First-principles data

1. BaSr<sub>2</sub>Cd<sub>3</sub>O<sub>6</sub> in C2, #5: PBEsol volume of the unit cell (Z = 2) 430.1 Å³, volume per atom 17.92 Å³
2. Sn<sub>2</sub>Sb<sub>2</sub>O<sub>5</sub> in C222<sub>1</sub>, #20: r2SCAN+rVV10 volume of the unit cell (Z = 16) 2298 Å³